Computed values

MoRu3Si4 (R3) was studied in LDA, where its cell volume V (hexagonal axes) equals 312.4 Å³ and its number of formula units Z equals 3.